Q: What does r²SCAN+rVV10 give for ZnErRbTe3 (space group Cmcm)?
A: The unit cell volume (Z = 4) is 803.8 Å³.